| compound | space group | theory | remark | result | experiment |
|---|---|---|---|---|---|
| Ag3KRb4F12 | I4/mmm, tetragonal | r2SCAN shifted to the HSE06 gap | - | refractive index at 589 nm (across c) 1.21; refractive index at 589 nm (along c) 1.40 | - |
| K2Sb2SO4F6 | P2_1/c, monoclinic | r2SCAN shifted to the HSE06 gap | - | refractive index at 589 nm (at 35° from c) 1.58; refractive index at 589 nm (along b) 1.66; refractive index at 589 nm (at 49° from a) 1.66 | - |
| Na2Ni3F8 | C2/m | r2SCAN+U shifted to the HSE06 gap | - | refractive index at 589 nm (perpendicular to the bc plane) 1.44; refractive index at 589 nm (along c) 1.46; refractive index at 589 nm (along b) 1.47 | - |
| C28H28CdCl2N8 | P-1, triclinic | r2SCAN+rVV10 shifted to the HSE06 gap | - | refractive index at 589 nm (at 27° from b) 1.71; refractive index at 589 nm (at 32° from a) 1.80; refractive index at 589 nm (at 5° from c) 1.82 | - |
| ZrPbGeO5 | C2/c, monoclinic | r2SCAN shifted to the HSE06 gap | - | refractive index at 589 nm (along a) 2.07; refractive index at 589 nm (perpendicular to the ab plane) 2.10; refractive index at 589 nm (along b) 2.11 | - |
| AgNaKSb | P2_1/m, monoclinic | r2SCAN+rVV10 shifted to the HSE06 gap | - | refractive index at 589 nm (at 37° from c) 2.97; refractive index at 589 nm (along b) 4.00; refractive index at 589 nm (at 49° from a) 4.34 | - |
| TbSF | P4/nmm, tetragonal | r2SCAN shifted to the HSE06 gap | - | refractive index at 589 nm (across c) 2.50; refractive index at 589 nm (along c) 2.26 | - |
| PuBaO2N | P4/mmm, tetragonal | r2SCAN shifted to the HSE06 gap | - | refractive index at 589 nm (across c) 2.30; refractive index at 589 nm (along c) 3.03 | - |
| Sn3BaS6 | P2_1/m, monoclinic | r2SCAN+rVV10 shifted to the HSE06 gap | - | refractive index at 589 nm (along b) 2.43; refractive index at 589 nm (nearly perpendicular to the bc plane) 2.70; refractive index at 589 nm (at 7° from c) 3.28 | - |
| Zn2HgRb2Se4 | C2/m, monoclinic | r2SCAN+rVV10 shifted to the HSE06 gap | - | refractive index at 589 nm (at 48° from a) 2.44; refractive index at 589 nm (at 29° from c) 2.65; refractive index at 589 nm (along b) 2.70 | - |
| LiBH4·H2O | P2_1/c, monoclinic | r2SCAN+rVV10 shifted to the HSE06 gap | - | refractive index at 589 nm (along c) 1.47; refractive index at 589 nm (perpendicular to the bc plane) 1.50; refractive index at 589 nm (along b) 1.51 | - |
| HgPb4SeTe4 | I4/mmm, tetragonal | r2SCAN | doubtful | refractive index at 589 nm 5.200 | - |
| NiTi3Sb2P6O24 | R3, rhombohedral | r2SCAN+U shifted to the HSE06 gap | - | refractive index at 589 nm (across c) 1.58; refractive index at 589 nm (along c) 0.98 | - |
| Pb7Cl2F12 | P-6, hexagonal | r2SCAN shifted to the HSE06 gap | - | refractive index at 589 nm (across c) 1.96; refractive index at 589 nm (along c) 1.99 | - |
| CsRb2NpO5 | Immm | r2SCAN shifted to the HSE06 gap + SOC | - | refractive index at 589 nm (along a) 1.92; refractive index at 589 nm (along b) 1.89; refractive index at 589 nm (along c) 1.91 | - |
| VRbSe2 | Fddd, orthorhombic | r2SCAN+rVV10 shifted to the HSE06 gap | - | refractive index at 589 nm (along a) 2.55; refractive index at 589 nm (along b) 2.25; refractive index at 589 nm (along c) 2.13 | - |
| PdHgTeO6 | P-31c, trigonal | r2SCAN shifted to the HSE06 gap | - | refractive index at 589 nm (across c) 2.72; refractive index at 589 nm (along c) 2.44 | - |
| Ga3Ba2Te6O16F5 | P4/mbm, tetragonal | r2SCAN shifted to the HSE06 gap | - | refractive index at 589 nm (across c) 1.94; refractive index at 589 nm (along c) 1.98 | - |
| AcScO2Se | P4mm | r2SCAN shifted to the HSE06 gap | - | refractive index at 589 nm (across c) 2.19; refractive index at 589 nm (along c) 2.27 | - |
| RbGeVBr6 | P312, trigonal | r2SCAN+U+rVV10 shifted to the HSE06 gap | - | refractive index at 589 nm (across c) 1.63; refractive index at 589 nm (along c) 1.98 | - |
| C11H10ClNO3 | P2_1, monoclinic | r2SCAN+rVV10 shifted to the HSE06 gap | - | refractive index at 589 nm (along b) 1.61; refractive index at 589 nm (at 28° from a) 1.81; refractive index at 589 nm (at 15° from c) 2.27 | - |
| ordered Rb0.25K0.5Li0.25Pb | Cmcm, orthorhombic | r2SCAN shifted to the HSE06 gap + SOC | - | refractive index at 589 nm (along a) 2.65; refractive index at 589 nm (along b) 3.52; refractive index at 589 nm (along c) 3.01 | - |
| Y(HCO2)3 | R3m | r2SCAN shifted to the HSE06 gap | - | refractive index at 589 nm (across c) 1.73; refractive index at 589 nm (along c) 1.71 | - |
| xenotime YPO4 | I41/amd | r2SCAN shifted to the HSE06 gap | - | refractive index at 589 nm (across c) 1.72; refractive index at 589 nm (along c) 1.79 | refractive index = 1.721 (xenotime, at 589 nm, in the basal plane), refractive index = 1.816 (xenotime, at 589 nm, along c) |